formula  symmetry  method  result
Li2NiO2  P-3m1  r²SCAN+U  computed least direct gap 4.07 eV
monoclinic PtTiF6  C2/m  HSE06 hybrid DFT  computed least direct gap 3.17 eV; computed band gap with spin-orbit coupling 2.87 eV; computed least direct gap with spin-orbit coupling 2.96 eV
rhombohedral CaNi2TeO6  R3  HSE06 hybrid DFT  computed least direct gap 4.01 eV; computed band gap with spin-orbit coupling 3.90 eV
trigonal Cs3Ac(AsO4)2  P-3m1  HSE06 hybrid DFT  computed least direct gap 5.63 eV; computed band gap with spin-orbit coupling 5.57 eV; computed least direct gap with spin-orbit coupling 5.57 eV
trigonal Ba2La3Ti3NbO15  P3c1  HSE06 hybrid DFT  computed least direct gap 4.34 eV; computed band gap with spin-orbit coupling 4.33 eV
C4H9N  P21/c  HSE06 hybrid DFT  computed least direct gap 5.63 eV; computed band gap with spin-orbit coupling 5.63 eV
K2CuCdF6  P4/mmm  HSE06 hybrid DFT  computed least direct gap 3.91 eV
monoclinic ZnVMoO4  C2/c  HSE06 hybrid DFT  computed least direct gap 2.21 eV